{"compound": "HfZrCN", "space_group": "P1", "method": "MACE-MPA-0 (machine-learned potential)", "unit-cell volume (16 atoms) [Å³]": 197.9}
{"compound": "Ba₂AuO₂F", "space_group": "R3̄m", "method": "r²SCAN", "unit-cell volume (hexagonal axes) [Å³]": 401.1, "number of formula units Z": 3}
{"compound": "GaAl4Sb2N3", "space_group": "C2", "method": "PET-OMAD-S (machine-learned potential)", "unit-cell volume [Å³]": 324.1, "number of atoms in the cell": 20}
{"compound": "Hf₄PtPd", "space_group": "P4/mmm", "method": "r2SCAN+SOC", "unit-cell volume [Å³]": 115.3, "number of formula units Z": 1}
{"compound": "Li₃CuMn₂S₄", "space_group": "I4̄2m", "method": "PBE", "unit-cell volume [Å³]": 364.0, "number of atoms in the cell": 20, "volume per atom [Å³]": 18.20}
{"compound": "Al₂In₂NPAs₂", "space_group": "Pmm2", "method": "r²SCAN", "unit-cell volume (8 atoms) [Å³]": 168.1, "volume per atom [Å³]": 21.01}
{"compound": "sodium thioantimonate", "space_group": "P4̄3m", "method": "r²SCAN", "unit-cell volume (Z = 1) [Å³]": 229.0}
{"compound": "ScRuRh₂B", "space_group": "P4/mmm", "method": "r²SCAN", "unit-cell volume (5 atoms) [Å³]": 68.45}
{"compound": "HfPtPd2", "space_group": "I4/mmm", "method": "LDA", "unit-cell volume [Å³]": 121.6, "number of atoms in the cell": 8}
{"compound": "Zr₃TiSe₈", "space_group": "Amm2", "method": "r²SCAN", "unit-cell volume (24 atoms) [Å³]": 660.8}
{"compound": "Si", "space_group": "I-43m", "method": "PET-OMat-S (machine-learned potential)", "unit-cell volume (46 atoms) [Å³]": 1032}
{"compound": "Sr₂Y₂O₅", "space_group": "C2/m", "method": "r²SCAN", "unit-cell volume (Z = 2) [Å³]": 289.6}
{"compound": "MgYPd", "space_group": "Pnma", "method": "PET-MAD-S 1.6 (machine-learned potential)", "unit-cell volume (12 atoms) [Å³]": 261.5}
{"compound": "Nd(IO3)3", "space_group": "P21/c", "method": "r²SCAN", "unit-cell volume [Å³]": 807.6, "number of formula units Z": 4}
{"compound": "Ga₇N₃As₃Sb", "space_group": "Imm2", "method": "PET-OMAD-S (machine-learned potential)", "unit-cell volume [Å³]": 497.6, "number of atoms in the cell": 28}
{"compound": "Nb₂V₂B₃", "space_group": "C2/m", "method": "PET-OMAD-S (machine-learned potential)", "unit-cell volume (Z = 2) [Å³]": 170.4}